DFT results

Within PBEsol, monoclinic Sn5Si6 [C2/c] is found to have a unit cell volume of 939.2 Å³ and a number of formula units Z of 4.
Within GFN1-xTB (tight binding), cubic In4PN3 [P-43m] is found to have a volume of the unit cell of 157.1 Å³ and a number of formula units Z of 1.
Within r2SCAN, tetragonal La2Ni4Sn3Ge [P-4m2] is found to have a unit cell volume of 195.7 Å³, a number of atoms in the cell of 10 and a volume per atom of 19.57 Å³.
anticotunnite dimagnesium germanide was studied in r2SCAN, where its cell volume V equals 239.3 Å³ and its number of atoms in the cell equals 12.
Within WC, cubic AuSbAs [P213] is found to have a unit cell volume (12 atoms) of 275.2 Å³ and a volume per atom of 22.93 Å³.
Fe2CoMn3Ni2 [R3m] was studied in PET-OMat-S (machine-learned potential), where its conventional cell volume (hexagonal axes) equals 258.0 Å³, its number of formula units Z equals 3 and its volume per atom equals 10.75 Å³.
tetragonal Cs2Au2Sn [I41/amd] was studied in r2SCAN, where its unit cell volume (20 atoms) equals 765.0 Å³ and its volume per atom equals 38.25 Å³.
orthorhombic GaAl5P3Sb3 [Pmm2] was studied in r2SCAN, where its unit cell volume equals 294.3 Å³, its number of formula units Z equals 1 and its volume per atom equals 24.52 Å³.
Within PBEsol, monoclinic Sc3Al3N2O6 [C2/m] is found to have a cell volume of 300.0 Å³ and a number of formula units Z of 2.
rhombohedral SrMgGa2 [R3m] was studied in optPBE-vdW, where its cell volume (hexagonal axes, 12 atoms) equals 322.0 Å³.
elemental silicon was studied in PBEsol, where its unit-cell volume (8 atoms) equals 160.4 Å³.
monoclinic Sn3TeSe3 [P21/m] was studied in r2SCAN, where its unit cell volume equals 424.2 Å³ and its number of atoms in the cell equals 14.